Within r²SCAN, BaIr2Sn2 [P4/nmm] is found to have a volume of the conventional unit cell (10 atoms) of 232.7 Å³ and a volume per atom of 23.27 Å³.
Within SevenNet-0 (machine-learned potential), SrGa2HfO6 [Imm2] is found to have a conventional cell volume (20 atoms) of 231.7 Å³.